{"formula": "Zr9Hf3Mg4C3N13", "sg": "R3m", "xc": "DFT-r2SCAN", "volume of the conventional unit cell (hexagonal axes, 96 atoms) [Å³]": 1133}
{"formula": "Sr4PSbICl", "sg": "P2/m", "xc": "DFT-PBEsol", "volume of the conventional unit cell (8 atoms) [Å³]": 274.5}
{"formula": "Ge15Si", "sg": "Pm", "xc": "Tersoff (force field)", "volume of the conventional unit cell (16 atoms) [Å³]": 359.2, "volume per atom [Å³]": 22.45}
{"formula": "Ti2TaZrSi4", "sg": "Cmmm", "xc": "PET-OMat-S (machine-learned potential)", "volume of the conventional unit cell (16 atoms) [Å³]": 255.4}
{"formula": "strontium indate", "sg": "C2/m", "xc": "r2SCAN+D3(BJ)", "volume of the conventional unit cell [Å³]": 191.9, "number of formula units Z": 2}
{"formula": "Cs2P3", "sg": "Fmmm", "xc": "HSEsol", "volume of the conventional unit cell [Å³]": 1391, "number of atoms in the cell": 40}
{"formula": "GaWSi", "sg": "C2", "xc": "DFT-r2SCAN", "volume of the conventional unit cell [Å³]": 513.0, "number of atoms in the cell": 36}
{"formula": "Cd3HgSTe3", "sg": "Amm2", "xc": "MACE-MPA-0 (machine-learned potential)", "volume of the conventional unit cell [Å³]": 548.0, "number of formula units Z": 2}
{"formula": "PdLiIO6", "sg": "P-31c", "xc": "DFT-r2SCAN", "volume of the conventional unit cell [Å³]": 209.2, "number of formula units Z": 2, "volume per atom [Å³]": 11.62}
{"formula": "SiGe7", "sg": "R3", "xc": "DFT-PBEsol", "volume of the conventional unit cell (hexagonal axes) [Å³]": 490.7, "number of atoms in the cell": 24}
{"formula": "Sn3Hg6In2Sr4Ge5", "sg": "Fmm2", "xc": "DFT-r2SCAN", "volume of the conventional unit cell (80 atoms) [Å³]": 2113}
{"formula": "AlCdSbTe", "sg": "R3m", "xc": "r2SCAN+rVV10", "volume of the conventional unit cell (hexagonal axes) [Å³]": 380.5, "number of formula units Z": 3}
{"formula": "Zn3SSe2", "sg": "P3m1", "xc": "DFT-r2SCAN", "volume of the conventional unit cell (Z = 2) [Å³]": 260.0}
{"formula": "SrSb2O2S2", "sg": "C2/m", "xc": "r2SCAN+rVV10", "volume of the conventional unit cell (Z = 2) [Å³]": 305.2}
{"formula": "GaIn", "sg": "R-3m", "xc": "DFT-PBEsol", "volume of the conventional unit cell (hexagonal axes) [Å³]": 132.2, "number of formula units Z": 3}
{"formula": "Zn3Hg2S5", "sg": "R3m", "xc": "DFT-PBEsol", "volume of the conventional unit cell (hexagonal axes, 30 atoms) [Å³]": 645.4}